DFT results

compound	space group	method	result
TaMoCo3Al3	Pmm2	HSE06	conventional cell volume (8 atoms) 111.6 Å³
LiPd2Sn	Fm-3m	r2SCAN	unit cell volume 250.9 Å³; number of atoms in the cell 16